Simulation summary

| formula | symmetry | method | result |
|---|---|---|---|
| trisodium orthoborate | P-62m, No. 189 | DFT-r2SCAN | conventional cell volume (7 atoms) 77.77 Å³; volume per atom 11.11 Å³ |
| Au6BBi2 | Fm-3m | DFT-PBEsol | conventional cell volume 671.8 Å³; number of formula units Z 4 |
| Si<sub>2</sub>GeO<sub>6</sub> | C2, No. 5 | DFT-r2SCAN | unit cell volume (18 atoms) 233.0 Å³; volume per atom 12.95 Å³ |
| Ag<sub>4</sub>SnBi | F-43m, No. 216 | DFT-PBEsol | unit-cell volume 489.5 Å³; number of formula units Z 4 |
| D022 MoNi<sub>3</sub> | I4/mmm, No. 139 | DFT-r2SCAN | unit cell volume (Z = 2) 92.45 Å³ |
| AgSn2SbTe4 | Cmmm | r²SCAN+rVV10 | conventional cell volume (Z = 2) 474.2 Å³ |
| BaLaMgSbO6 | P21/m | DFT-r2SCAN | cell volume (Z = 2) 261.2 Å³ |
| Ba2CrRuO6 | P63mc | DFT-r2SCAN | volume of the conventional unit cell (Z = 2) 263.8 Å³ |
| Na5Ag2F8 | Immm | DFT-r2SCAN | cell volume 403.2 Å³; number of atoms in the cell 30 |
| Zr4N3 | I4/mmm | DFT-r2SCAN | cell volume 194.0 Å³; number of atoms in the cell 14; volume per atom 13.86 Å³ |
| CdZnSeTe | R3m, No. 160 | SG4 | cell volume V (hexagonal axes, 12 atoms) 336.2 Å³ |
| TlAlSSe | R3m | optB88-vdW | volume of the conventional unit cell (hexagonal axes, 12 atoms) 275.5 Å³ |
| Al<sub>7</sub>As<sub>3</sub>Sb<sub>4</sub> | R3, No. 146 | PET-MAD-S 1.6 (machine-learned potential) | conventional cell volume (hexagonal axes) 1114 Å³; number of atoms in the cell 42 |
| Li<sub>2</sub>ZnMo<sub>2</sub>N<sub>4</sub> | P-3m1, No. 164 | DFT-r2SCAN | volume of the conventional unit cell 83.34 Å³; number of formula units Z 1 |
| YSc<sub>2</sub>ZnN | P4/mmm, No. 123 | DFT-r2SCAN | volume of the conventional unit cell (Z = 1) 92.40 Å³; volume per atom 18.48 Å³ |
| Nb<sub>4</sub>CN<sub>3</sub> | P2/m, No. 10 | DFT-r2SCAN | volume of the conventional unit cell 86.13 Å³; number of atoms in the cell 8 |